DFT results

We ran DFT (r2SCAN) on Zr₆CoP₂ (P6̄2m) and found that its width of the hyperbolic frequency range is 0.00 eV and its interband ε_2 averaged over 800–2500 nm is 42.